formula & space group & theory & energy separation between the spin-up and spin-down valence band maxima [eV] & E$_{CBM}$(opposite spin) − E$_{CBM}$ [eV] \\
\hline
Rb3TiBr6 & P21/c & r²SCAN+U+rVV10 & 1.07 & 0.68 \\
CaTiVO$_5$ & C2/c, #15 & r²SCAN+U & 2.55 & 0.47 \\
Np(IO$_3$)$_4$ & P4$_2$/n, #86 & r²SCAN+rVV10 & 1.26 & 0.89 \\
BiMnO$_3$ & C2/c, #15 & r²SCAN+U & 1.39 & 1.61 \\
SrZnMnF$_6$ & P312, #149 & r²SCAN+U & 2.11 & 0.30 \\
CsKVBr$_6$ & Cm, #8 & r²SCAN+U+rVV10 & 0.08 & 1.02 \\
LaEu$_3$V$_4$O$_{16}$ & C222, #21 & DFT (r2SCAN) & 0.25 & 2.71 \\
Rb$_3$Cr(O$_2$)$_4$ & I-42m, #121 & DFT (r2SCAN) & 0.00 & 0.03 \\
CsLiPuCl5 & C2/c & r²SCAN+U & 1.81 & 1.67 \\
CuTa$_2$(P$_2$O$_7$)$_3$ & P2$_1$/c, #14 & r²SCAN+U & 0.48 & 0.64 \\
C$_6$H$_{12}$CuN$_2$O$_8$ & Fdd2, #43 & r²SCAN+rVV10 & 0.22 & 2.39 \\
NaPuCl$_5$ & C2/c, #15 & r²SCAN+U & 0.21 & 1.10 \\
BaCo$_2$(PO$_4$)$_2$ & R-3, #148 & r²SCAN+U & 0.35 & 1.77 \\
K2CmF7 & C2/c & DFT (r2SCAN) & 0.21 & 2.71 \\
Ni$_2$Mn$_3$W(PO$_4$)$_6$ & P1, #1 & r²SCAN+U & 1.69 & 0.83 \\
BaRh(SO$_4$)$_2$ & P-1, #2 & DFT (r2SCAN) & 0.06 & 0.14 \\